DFT results

Mg2InNbO6 (R3) by r2SCAN -> Froehlich coupling parameter of the electron polaron 2.85, binding energy of the electron polaron 233 meV, electron polaron effective mass 2.6 m_0, hole Fröhlich coupling constant 3.81, binding energy E_pol of a hole polaron 316 meV, h⁺ polaron eff. mass 5.6 m_0
rhombohedral CsTe2O6 (R-3m) by r2SCAN -> Froehlich coupling parameter of the electron polaron 1.25, binding energy of the electron polaron 63 meV, electron polaron effective mass 0.36 m_0, hole Fröhlich coupling constant 2.37, binding energy E_pol of a hole polaron 124 meV, h⁺ polaron eff. mass 1.7 m_0
rhombohedral CsZn2(BO3)Cl2 (R32) by r2SCAN -> Froehlich coupling parameter of the electron polaron 3.14, binding energy of the electron polaron 108 meV, electron polaron effective mass 0.95 m_0, hole Fröhlich coupling constant 7.87, mean polar LO phonon energy 33 meV
tetragonal Ba2Ca2BiSbSe (I4mm) by r2SCAN+rVV10 and r2SCAN -> Froehlich coupling parameter of the electron polaron 1.29, binding energy of the electron polaron 19 meV, electron polaron effective mass 0.32 m_0, hole Fröhlich coupling constant 2.23, binding energy E_pol of a hole polaron 32 meV, mean polar LO phonon energy 14 meV
Tm2Sn2O7 (Fd-3m) by r2SCAN -> Froehlich coupling parameter of the electron polaron 1.88, binding energy of the electron polaron 111 meV, electron polaron effective mass 0.50 m_0, hole Fröhlich coupling constant 4.07, binding energy E_pol of a hole polaron 249 meV, h⁺ polaron eff. mass 5.2 m_0
rhombohedral trizinc tellurate (R3) by r2SCAN -> Froehlich coupling parameter of the electron polaron 1.36, binding energy of the electron polaron 82 meV, electron polaron effective mass 0.34 m_0, hole Fröhlich coupling constant 4.58, binding energy E_pol of a hole polaron 290 meV, h⁺ polaron eff. mass 9.0 m_0
monoclinic SrYScTe4 (P2/m) by r2SCAN+rVV10 and r2SCAN -> Froehlich coupling parameter of the electron polaron 1.11, binding energy of the electron polaron 28 meV, electron polaron effective mass 0.58 m_0, hole Fröhlich coupling constant 0.904, binding energy E_pol of a hole polaron 22 meV, h⁺ polaron eff. mass 0.37 m_0
monoclinic MgPSeS2 (C2/m) by r2SCAN+rVV10 and r2SCAN -> Froehlich coupling parameter of the electron polaron 0.915, binding energy of the electron polaron 38 meV, electron polaron effective mass 0.74 m_0, hole Fröhlich coupling constant 1.12, binding energy E_pol of a hole polaron 47 meV, h⁺ polaron eff. mass 1.2 m_0
cubic cesium hexabromostannate(IV) by r2SCAN+rVV10 and r2SCAN -> Froehlich coupling parameter of the electron polaron 2.25, binding energy of the electron polaron 35 meV, electron polaron effective mass 0.56 m_0, hole Fröhlich coupling constant 4.80, binding energy E_pol of a hole polaron 77 meV, h⁺ polaron eff. mass 6.4 m_0
orthorhombic zirconium disulfate (Pnma) by r2SCAN -> Froehlich coupling parameter of the electron polaron 4.60, binding energy of the electron polaron 364 meV, mean polar LO phonon energy 74 meV
orthorhombic Ca3InN3 (Cmcm) by r2SCAN -> Froehlich coupling parameter of the electron polaron 0.652, binding energy of the electron polaron 35 meV, hole Fröhlich coupling constant 1.18, binding energy E_pol of a hole polaron 64 meV, mean polar LO phonon energy 53 meV
perovskite potassium trifluoromagnesate (Pm-3m) by r2SCAN -> Froehlich coupling parameter of the electron polaron 3.98, binding energy of the electron polaron 215 meV, electron polaron effective mass 1.3 m_0, hole Fröhlich coupling constant 10.7, mean polar LO phonon energy 51 meV